AgBI4 (P-42c, #112)
functional: r²SCAN+rVV10
volume of the unit cell (Z = 2): 434.3 Å³

Mg2Ti (P6/mmm, #191)
functional: EAM (force field)
cell volume V (Z = 1): 60.78 Å³
volume per atom: 20.26 Å³

BaHg2 (P6/mmm)
functional: r2SCAN meta-GGA
cell volume V (Z = 1): 96.72 Å³
volume per atom: 32.24 Å³

RhMn2Ti (P4/mmm, #123)
functional: r2SCAN meta-GGA
unit cell volume (Z = 8): 457.0 Å³

Zn3PbTeSSe2 (Cm, #8)
functional: r2SCAN meta-GGA
unit cell volume: 413.3 Å³
number of atoms in the cell: 16

Mo3Ta2 (R-3m, #166)
functional: DFT (PBEsol)
volume of the unit cell (hexagonal axes, 15 atoms): 242.4 Å³

HfGeSe4 (I41/a, #88)
functional: HISS
unit-cell volume: 535.5 Å³
number of atoms in the cell: 24
volume per atom: 22.31 Å³

GeSiO4 (P21, #4)
functional: DFT (PBE)
cell volume: 184.3 Å³
number of formula units Z: 2

C20H36N4O10 (P-1)
functional: r²SCAN+rVV10
conventional cell volume: 575.4 Å³
number of atoms in the cell: 70

GaCuBr4 (I-4, #82)
functional: PET-MAD-S 1.6 (machine-learned potential)
unit cell volume: 357.3 Å³
number of formula units Z: 2

MgNiPt5Au3 (C2/m)
functional: r2SCAN meta-GGA
volume of the unit cell (Z = 4): 624.4 Å³
volume per atom: 15.61 Å³

AgBaO2Cl (Fmmm, #69)
functional: r²SCAN+rVV10
volume of the conventional unit cell: 779.2 Å³
number of formula units Z: 8

Al3Ga2N5 (C2/m, #12)
functional: r2SCAN meta-GGA
unit cell volume: 174.2 Å³
number of formula units Z: 2
volume per atom: 8.712 Å³

PtSeBr (C2/m, #12)
functional: HSE06+D3
unit cell volume: 282.4 Å³
number of formula units Z: 4

CaBeSbH (P3m1)
functional: r2SCAN meta-GGA
volume of the conventional unit cell (Z = 1): 69.28 Å³
volume per atom: 17.32 Å³

MoAu4O4 (I4/mmm, #139)
functional: r2SCAN meta-GGA
volume of the conventional unit cell (18 atoms): 317.7 Å³
volume per atom: 17.65 Å³

In9Cu3SrBa2 (Fmm2, #42)
functional: DFT (PBEsol)
cell volume: 1504 Å³
number of atoms in the cell: 60
volume per atom: 25.07 Å³

NiCo2Rh (P3m1, #156)
functional: DFT (PBE)
unit cell volume (4 atoms): 47.69 Å³
volume per atom: 11.92 Å³

C36H32O4 (P-1, #2)
functional: PET-OMat-S+D3(BJ) (machine-learned potential)
remark: doubtful: the cell isn't fully relaxed
unit cell volume (72 atoms): 655.6 Å³

CdMgSe2 (Cm, #8)
functional: r2SCAN meta-GGA
volume of the unit cell: 439.8 Å³
number of formula units Z: 4
volume per atom: 27.49 Å³

TiZrSi (Ima2, #46)
functional: PET-MAD-S 1.6 (machine-learned potential)
volume of the conventional unit cell (Z = 4): 211.8 Å³

Al6Ga6Au5Si (Cm, #8)
functional: r2SCAN meta-GGA
cell volume V: 653.8 Å³
number of formula units Z: 2
volume per atom: 18.16 Å³

Co2MoNb3 (Fmm2, #42)
functional: r2SCAN meta-GGA
cell volume V (24 atoms): 359.6 Å³
volume per atom: 14.98 Å³

CdSrF4 (P4/mmm, #123)
functional: PET-MAD-S 1.6 (machine-learned potential)
unit cell volume: 87.05 Å³
number of atoms in the cell: 6